{"compound": "AuK2P", "space_group": "Cmcm", "system": "P self-interstitial, in the growth that favours it most", "method": "r2SCAN+rVV10 with HSE06 band edges", "energy of formation for net charge -1 with the electron chemical potential at the VBM [eV]": 2.38, "energy of formation for net charge -2 with the electron chemical potential at the VBM [eV]": 4.83}